W2NbMoGe2Si6 (Pm) by optB88-vdW → unit cell volume (12 atoms) 175.8 Å³
bismuth copper selenium oxide (P4/nmm) by r2SCAN+rVV10 → unit cell volume 136.6 Å³, number of formula units Z 2, volume per atom 17.08 Å³
MgCd2Hg3Te6 (P3m1) by PET-MAD-S 1.6+D3(BJ) (machine-learned potential) → unit cell volume 413.2 Å³, number of atoms in the cell 12
Rb2KNpSe4 (P2/m) by r2SCAN+rVV10 → unit cell volume (Z = 1) 265.4 Å³
C15 PuCo2 (Fd-3m) by r²SCAN → unit cell volume (24 atoms) 364.3 Å³
K3Li9Bi4 (Pm-3m) by r2SCAN+rVV10 → unit cell volume 368.6 Å³, number of formula units Z 1
Nd2ZnO4 (I4/mmm) by PBEsol → unit cell volume 184.7 Å³, number of formula units Z 2
Pd7Au (Fm-3m) by r²SCAN → unit cell volume 489.3 Å³, number of atoms in the cell 32
Na2TeI6 (P-31m) by r2SCAN+rVV10 → unit cell volume 346.5 Å³, number of atoms in the cell 9, volume per atom 38.50 Å³
MoCdInF6 (P312) by HISS → unit cell volume (9 atoms) 170.1 Å³, volume per atom 18.90 Å³
Mn2Be3Si (P6_3/mmc) by PBE → unit cell volume 113.8 Å³, number of formula units Z 2
anatase TiO2 (I41/amd) by revTPSS → unit cell volume 138.4 Å³, number of atoms in the cell 12, volume per atom 11.53 Å³
Au3Cu7 (C2/m) by PET-MAD-S 1.6 (machine-learned potential) → unit cell volume 269.1 Å³, number of formula units Z 2, volume per atom 13.45 Å³
ordered In0.5Ga2.5N2 (Cm) by r²SCAN → unit cell volume 2173 Å³, number of atoms in the cell 160
GeSnSSe (R3m) by PET-OMAD-S (machine-learned potential) → unit cell volume (hexagonal axes) 273.4 Å³, number of formula units Z 3
BaRu(BO3)2 (R-3c) by r²SCAN → unit cell volume (hexagonal axes) 742.2 Å³, number of formula units Z 6, volume per atom 12.37 Å³